DFT results

Calculations on CuTaB2O6 in #2 with DFT-HSE06 yield a cell volume V of 114.2 Å³ and a number of formula units Z of 1.
With DFT-r2SCAN, we obtain for the Nb-W compound NbW2 in #164 a conventional cell volume of 49.35 Å³ and a number of atoms in the cell of 3.
With HSE12s, we obtain for GaInPSb in #25 a volume of the conventional unit cell of 216.3 Å³ and a number of formula units Z of 2.
Calculations on Ge3H12AlN in #160 with rVV10 yield a unit cell volume (hexagonal axes) of 615.5 Å³ and a number of atoms in the cell of 51.
Calculations on ZrWS2Se2 in #156 with optB88-vdW yield a volume of the unit cell (6 atoms) of 131.9 Å³.
Calculations on YTh4S5 (yttrium thorium sulfide) in #87 with DFT-r2SCAN yield a cell volume (20 atoms) of 460.2 Å³.
Calculations on NaPbSb (sodium lead antimonide) in #216 with DFT-r2SCAN yield a unit cell volume of 415.3 Å³ and a number of formula units Z of 4.
With DFT-PBEsol, we obtain for Co2Fe3Sn3 in Pmmm a unit cell volume of 111.1 Å³, a number of formula units Z of 1 and a volume per atom of 13.88 Å³.